DFT results

[PET-OMat-S+D3(BJ) (machine-learned potential)] S6 Te2 Zr1 in C2/m, No. 12: cell volume V (18 atoms) = 425.9 Å³
[LDA] As1 Cd2 P3 Si2 in C2, No. 5: conventional cell volume = 336.3 Å³, number of formula units Z = 2